Calculated properties

Task: estimate the HSE06 result for calcium ferrite-type CaAl2O4 in Pnma.
Answer: theoretical VBM–CBM gap 6.75 eV

Q: What does PBEsol give for Ge<sub>3</sub>N<sub>4</sub> (germanium nitride) in #220?
A: The theoretical VBM–CBM gap is 1.85 eV.

Task: estimate the HSE06 result for KGe2Si5Sb in R3m.
Answer: theoretical VBM–CBM gap 0.00 eV

Task: estimate the BLYP result for YNiAl<sub>5</sub> in #123.
Answer: theoretical VBM–CBM gap 0.00 eV

Q: What does HSE06 give for Ba<sub>2</sub>RhN in #122?
A: The theoretical VBM–CBM gap is 0.00 eV.

Task: estimate the r²SCAN result for Hf2Ti2Ni4Si3Ge in Cm.
Answer: theoretical VBM–CBM gap 0.79 eV

Q: What does HSE06+D3 give for C<sub>4</sub>H<sub>5</sub>N<sub>3</sub>O<sub>2</sub> in #1 (at 4 GPa)?
A: The theoretical VBM–CBM gap is 2.88 eV.

Q: What does HSE06 give for ordered InSe<sub>0.5</sub>S<sub>0.5</sub> in #156?
A: The theoretical VBM–CBM gap is 1.05 eV.